Crystal	Symmetry	Method	Result
CsBeP	P6₃/mmc	DFT-PBEsol	conventional cell volume (Z = 2) 141.0 Å³
Ti₄MnAl₈	Cmmm	DFT-r2SCAN	conventional cell volume (Z = 2) 414.7 Å³
HfNbMo₂C₄	Cmmm	PET-MAD-S 1.6 (machine-learned potential)	conventional cell volume 175.9 Å³; number of atoms in the cell 16; volume per atom 10.99 Å³
LaOs₂P₂	I4/mmm	DFT-PBE	conventional cell volume (Z = 2) 181.1 Å³